DFT results

With r²SCAN, we obtain for Fe3Pd3Pt2 (Pmmm) a resistivity–mean free path product along the worst axis of 14.5 ×10⁻¹⁶ Ω m² and a current spin polarization of 61 %.
With r²SCAN, we obtain for Na2MnV2S6 (C2/m) a resistivity–mean free path product along the worst axis of 612 ×10⁻¹⁶ Ω m² and a current spin polarization of 100 %.
With r2SCAN+rVV10, we obtain for BiSeSn (R3m) a resistivity–mean free path product along the worst axis of 188 ×10⁻¹⁶ Ω m².
With r²SCAN, we obtain for Au2Pd2Sn (Imma) a resistivity–mean free path product along the worst axis of 13.9 ×10⁻¹⁶ Ω m².
With r²SCAN, we obtain for CeNiAl (P-62m) a resistivity–mean free path product along the worst axis of 53.7 ×10⁻¹⁶ Ω m².
With r²SCAN, we obtain for IrMnP (Pnma) a resistivity–mean free path product along the worst axis of 25.3 ×10⁻¹⁶ Ω m² and a current spin polarization of 40 %.
With r²SCAN, we obtain for InPdPt2 (I-4m2) a resistivity–mean free path product along the worst axis of 15.3 ×10⁻¹⁶ Ω m².
Calculations on BiSbSn4Te2 (P2/m) with r2SCAN+rVV10 yield a resistivity–mean free path product along the worst axis of 12.4 ×10⁻¹⁶ Ω m².
With r²SCAN, we obtain for EuO4Se (Cmcm) a resistivity–mean free path product along the worst axis of 245 ×10⁻¹⁶ Ω m² and a current spin polarization of 14 %.
Calculations on RuZn8 (I4/mmm) with r²SCAN yield a resistivity–mean free path product along the worst axis of 12.9 ×10⁻¹⁶ Ω m².
With r²SCAN, we obtain for Ir2Mg8Ni (C2/m) a resistivity–mean free path product along the worst axis of 15.6 ×10⁻¹⁶ Ω m².
With r²SCAN, we obtain for PdSi3Y3 (C2/m) a resistivity–mean free path product along the worst axis of 39.2 ×10⁻¹⁶ Ω m².
Calculations on Co2Ga3Ru (P4/mmm) with r²SCAN yield a resistivity–mean free path product along the worst axis of 21.0 ×10⁻¹⁶ Ω m².
With r²SCAN, we obtain for YAu2In2 (Pmmn) a resistivity–mean free path product along the worst axis of 75.5 ×10⁻¹⁶ Ω m².
With r²SCAN, we obtain for CuLa2MnS5 (Cmc2_1) a resistivity–mean free path product along the worst axis of 192 ×10⁻¹⁶ Ω m² and a current spin polarization of 99 %.
With r²SCAN, we obtain for Ge5Ir3Pr2 (Ibam) a resistivity–mean free path product along the worst axis of 34.2 ×10⁻¹⁶ Ω m².
With r²SCAN, we obtain for CaIn6Ir (P4/mmm) a resistivity–mean free path product along the worst axis of 18.8 ×10⁻¹⁶ Ω m².
Calculations on In4Pd2Sc (P4/mmm) with r²SCAN yield a resistivity–mean free path product along the worst axis of 21.5 ×10⁻¹⁶ Ω m².
Calculations on MoNiPd (Imm2) with r²SCAN yield a resistivity–mean free path product along the worst axis of 13.4 ×10⁻¹⁶ Ω m².
Calculations on AuGeLa (P6_3mc) with r²SCAN yield a resistivity–mean free path product along the worst axis of 182 ×10⁻¹⁶ Ω m².
With r²SCAN, we obtain for La6Rh3Te (P2_1/m) a resistivity–mean free path product along the worst axis of 67.8 ×10⁻¹⁶ Ω m².
Calculations on Ca3IrN3 (Cmcm) with r²SCAN yield a resistivity–mean free path product along the worst axis of 167 ×10⁻¹⁶ Ω m².
With r2SCAN+rVV10, we obtain for SSeTi (P2_1/m) a resistivity–mean free path product along the worst axis of 737 ×10⁻¹⁶ Ω m².
With r²SCAN, we obtain for Ga2Mo3Ti3 (Pmm2) a resistivity–mean free path product along the worst axis of 19.6 ×10⁻¹⁶ Ω m².